## Hf3Rh2Pd2 [C2/m]
r²SCAN results
number of electrons in occupied 5d states per Hf atom: 2.9
Hf 5d-band center vs. EF (occupied states): -3.07 eV
number of electrons in occupied 4d states per Rh atom: 8.3
Rh 4d-band center vs. EF (occupied states): -3.22 eV
number of electrons in occupied 4d states per Pd atom: 9.2
Pd 4d-band center vs. EF (occupied states): -3.67 eV

## KAuS5 [Ibam]
r²SCAN results
number of electrons in occupied 3p states per K atom: 6.0
mean energy of the filled potassium 3p states measured from the valence band edge: -13.24 eV
number of electrons in occupied 5d states per Au atom: 9.6
mean energy of the filled gold 5d states measured from the valence band edge: -2.84 eV
number of electrons in occupied 3p states per S atom: 4.3
mean energy of the filled sulfur 3p states measured from the valence band edge: -3.34 eV

## WMo₂GaB₃ [Cmcm, No. 63]
r²SCAN results
calculated bandgap: 0.00 eV

## ordered AlSb₀.₂₅As₀.₇₅ [P4̄3m, No. 215], silicon replacing aluminum (Si_Al), in the growth environment that most promotes this defect
r2SCAN+rVV10 with HSE06 band edges results
defect formation enthalpy with the Fermi energy at midgap: 0.60 eV

## Rb₂AcUS₄ [P2/m, No. 10]
r2SCAN+rVV10 results
net magnetization: 0.38 μB per atom

## Ba8HfZr7O24 [I4/mmm]
r²SCAN results
shear elastic modulus: 102 GPa
Young modulus: 253 GPa

## TlBS3 [P21/c], electrons
r2SCAN + spin-orbit coupling results
max. power factor/τ (T = 300 K): 7.8 ×10¹⁰ W/(m K² s)
max. power factor/τ (T = 600 K): 18 ×10¹⁰ W/(m K² s)
max. power factor/τ (T = 900 K): 24 ×10¹⁰ W/(m K² s)

## Na₅SrCl₇ [Cmcm, No. 63]
r²SCAN results
energy above the ground-state hull: 13 meV atom⁻¹
E_coh per atom: 3.51 eV atom⁻¹
D_calc: 2.45 g/cc

## double perovskite Ba₂MnMoO₆ [Fm3̄m, No. 225]
r²SCAN results
heat of formation: -2.68 eV atom⁻¹

## amorphous Nb₂₈.₅₇O₇₁.₄₃, electrons trapped by the film itself, site average
HSE results
remark: this method failed its lab check; a learned potential made the glass
effective electron–electron correlation energy U (charge state -1): 0.09 eV

## PbGe₂Si₅ [Pmm2, No. 25]
r²SCAN results
50th-percentile optical transition energy: 3.612 eV

## Ti₂Se(010) (Pnnm) on Ti₄O₅(101) (I4/m)
r2SCAN+rVV10 results
ideal work of separation (W_sep): 2.85 J m⁻²
shortest film–substrate distance: 2.18 Å
Φ(Ti₂Se) − Φ(Ti₄O₅): 0.354 eV

## CsF₂ [I4/mmm, No. 139]
HISS results
lowest Γ-point phonon frequency excluding acoustic modes (imaginary reported as negative): 114.1 1/cm

## LaAl₂Si₂ [P3̄m1, No. 164]
r²SCAN results
compression modulus: 77 GPa

## GeSb [C2/m]
r2SCAN+rVV10 results
calculated direct band gap with SOC: 0.41 eV

## Sb2Te3, sheet
PBEsol+D3 results
calculated minimum direct band gap: 0.742 eV

## ZrMnSi [P4/nmm, No. 129]
r2SCAN + spin-orbit coupling results
anisotropy constant K: 1.27 MJ/m³
magnetocrystalline anisotropy (MCA): 0.39 meV per magnetic atom

## Sr₃Al₂As₄ [C2/c, No. 15]
r²SCAN results
compression modulus: 49 GPa

## Pb2SiGe2 [Cm]
r²SCAN results
remark: without LO-TO splitting
highest-frequency Γ mode without LO–TO splitting: 354 1/cm

## alpha-Al₂O₃ [R3̄c, No. 167], yttrium–vacancy complex (Y_Al–V_Al)
r²SCAN results
remark: the host may rearrange around Y_Al–v_Al(+3); Y_Al–v_Al(+2) can rearrange into a lower defect; the host may rearrange around Y_Al–v_Al(+2); Y_Al–v_Al can rearrange into a lower defect
E(+3/+2) - E_VBM: -0.56 eV

## Ba(NH₃)(BH₄)₂(001) surface [Pnma, No. 62], terminated by H over 2 H, from the bulk band edges
HSE results
surface EA: 0.82 eV

## KPt2S3 [R-3m]
r²SCAN results
mean on-site force constant Φii of K: 22 N/m
mean on-site force constant Φii of Pt: 266 N/m
mean on-site force constant Φii of S: 176 N/m

## Cs₄BiSb₃ [P2₁, No. 4]
Boltzmann equation in r2SCAN results
proportion of κL due to wave-like phonon tunnelling at 300 K (Boltzmann equation, r2SCAN): 27.00 %
anisotropy factor κ_lat(max)/κ_lat(min) at T = 300 K from the BTE with the r2SCAN meta-GGA: 2.05
300 K lattice thermal conductivity (LTC) in the lowest-κ direction from r2SCAN Boltzmann transport calculations: 0.18 W/m-K
mean fractional phonon linewidth at T = 300 K from r²SCAN Boltzmann transport calculations: 4.40 %
average lattice thermal conductivity at 300 K (r2SCAN): 0.25 W/m-K

## β-Al₀.₇₅Ga₁.₂₅O₃/β-Al₁.₅In₀.₂₅Ga₀.₂₅O₃, (001) orientation, at the in-plane lattice constant of β-Al₁.₅In₀.₂₅Ga₀.₂₅O₃
a dielectric-dependent hybrid + spin-orbit coupling results
CBO (β-Al₁.₅In₀.₂₅Ga₀.₂₅O₃ − β-Al₀.₇₅Ga₁.₂₅O₃): 0.221 eV
calculated bandgap of β-Al₀.₇₅Ga₁.₂₅O₃: 5.934 eV
calculated bandgap of β-Al₁.₅In₀.₂₅Ga₀.₂₅O₃: 6.341 eV

## W2Mo8Cr [C2/m], (001) surface, 13.4 Å film
r2SCAN+rVV10 results
WF: 3.93 eV

## FeSn₂V₃(PO₄)₆ [P1, No. 1]
r2SCAN+U results
conduction-band effective mass: 23.00 m_0

## cubic antiperovskite Ba₃SnO, uniaxially strained by -3% along [001]
MACE-MPA-0 (machine-learned potential) results
lowest Γ-point phonon frequency excluding acoustic modes (imaginary reported as negative): 35.44 1/cm

## K2Li4UO6 [P-3m1]
r²SCAN results
average partial charge on potassium by Bader partitioning: 0.83 e
average partial charge on lithium by Bader partitioning: 0.90 e
average partial charge on uranium by Bader partitioning: 2.84 e
average partial charge on oxygen by Bader partitioning: -1.35 e

## BaBiBS₄ [C2/m, No. 12]
r2SCAN+rVV10 results
D_calc: 4.67 g/cc
signed distance to the hull of all other phases (positive above): 1 meV atom⁻¹
E_coh per atom: 4.44 eV atom⁻¹

## SrAgAuZn₂ [Imm2, No. 44]
r²SCAN results
L*: 89
CIE a*: 2
CIELAB b* (+ yellow, − blue): 3
metric chroma C*ab: 4

## K₂VO(P₂O₇) [P4bm, No. 100]
r2SCAN+U and HSE06 results
static dielectric constant κ: 6.1

## Ba3B2N4 [P212121]
r²SCAN results
heat of formation: -1.23 eV atom⁻¹